First-principles data

We ran DFT-PBEsol on GeSiS4 (space group I-4) (+1% biaxial strain in the (001) plane) and found that its electron effective mass m* is 0.84 m₀. When rock-salt NaCl (space group Fm-3m) is calculated with DFT-PBEsol, the electron effective mass m* is 0.39 m₀.